Mn3Zn3SiAs2 (Amm2) by DFT-r2SCAN → unit cell volume (Z = 2) 290.3 Å³
TiGeSi₂O₈ (P3m1) by DFT-PBEsol → unit cell volume 235.6 Å³, number of formula units Z 1
LiSr₂NSe (P4/mmm) by DFT-PBEsol → unit-cell volume (5 atoms) 106.0 Å³
MgI₂ (R3̄m) by r2SCAN+D3(BJ) → unit cell volume (hexagonal axes) 309.5 Å³, number of formula units Z 3, volume per atom 34.39 Å³
In3GaSb4 (P-4m2) by r2SCAN+SOC → volume of the unit cell 268.7 Å³, number of formula units Z 1
cubic Li₃Bi by DFT (LDA) → unit cell volume (Z = 4) 283.4 Å³, volume per atom 17.71 Å³
Sr₂Pd₁₅Au₂ (R3̄m) by DFT-r2SCAN → conventional cell volume (hexagonal axes, Z = 3) 994.6 Å³, volume per atom 17.45 Å³
BiNbAs2Cl2 (P-6m2) by PBE+D3(BJ) → conventional cell volume (Z = 1) 129.4 Å³
Pt₂SiGe (Pmc2₁) by DFT-PBEsol → cell volume 124.4 Å³, number of formula units Z 2
Al(NO3)2F (P4bm) by r2SCAN+rVV10 → volume of the unit cell (20 atoms) 233.4 Å³
HfPtSi (Pnma) by DFT-r2SCAN → volume of the conventional unit cell (12 atoms) 191.5 Å³
Sc₂NiPd (Fm3̄m) by DFT-PBEsol → volume of the conventional unit cell (16 atoms) 262.9 Å³, volume per atom 16.43 Å³
RuSeS (P2₁3) by DFT-PBE → cell volume V 197.6 Å³, number of atoms in the cell 12
HgZn₂Se₃ (I4̄m2) by r2SCAN+rVV10 → unit-cell volume 293.4 Å³, number of formula units Z 2
Ba₂AuAl₇ (P4̄m2) by DFT-r2SCAN → unit cell volume (10 atoms) 233.1 Å³
BeCdSnGeP4 (I-4) by DFT-PBEsol → volume of the conventional unit cell (16 atoms) 334.0 Å³, volume per atom 20.87 Å³
BiSbS₃ (Cm) by r2SCAN+rVV10 → cell volume V 514.8 Å³, number of atoms in the cell 20, volume per atom 25.74 Å³
ZrTa₃C₄ (Pm3̄m) by DFT-r2SCAN → unit cell volume (Z = 1) 92.12 Å³, volume per atom 11.52 Å³
Cr₆Al₂GaC₃ (C2/m) by DFT-PBEsol → cell volume 262.7 Å³, number of atoms in the cell 24
ordered CaCuP₀.₅As₀.₅ (P6̄m2) by rSCAN → unit cell volume 114.8 Å³, number of atoms in the cell 6
Cu3AlSe4 (I-42m) by DFT-r2SCAN → unit-cell volume 335.4 Å³, number of atoms in the cell 16
Nb₅W₃ (Im3̄m) by DFT-r2SCAN → unit cell volume 273.3 Å³, number of formula units Z 2
TaNbC (P3m1) by DFT-r2SCAN → unit-cell volume (3 atoms) 41.92 Å³
GaSb by optB88-vdW → volume of the conventional unit cell (Z = 4) 243.7 Å³, volume per atom 30.46 Å³
ZrMoGe (Pnma) by DFT-r2SCAN → volume of the conventional unit cell (12 atoms) 209.5 Å³, volume per atom 17.46 Å³
MnHgF₂ (C2/m) by DFT-PBEsol → conventional cell volume 149.7 Å³, number of atoms in the cell 8, volume per atom 18.71 Å³
BaBiCuSe3 (Cmcm) by DFT-PBEsol → cell volume V (Z = 4) 619.0 Å³
rock-salt YSb (Fm3̄m) by DFT-PBE → unit-cell volume (Z = 4) 238.9 Å³, volume per atom 29.86 Å³
Ge₂N₂O (Cmc2₁) by DFT-PBE → cell volume V 287.3 Å³, number of formula units Z 4
Ti2Mo (C2/m) by DFT-PBEsol → conventional cell volume 95.23 Å³, number of atoms in the cell 6
zinc-blende GaN by DFT-r2SCAN → cell volume (8 atoms) 91.46 Å³
CsRbMgI₄ (Cmmm) by PET-MAD-S 1.6 (machine-learned potential) → volume of the conventional unit cell (28 atoms) 1269 Å³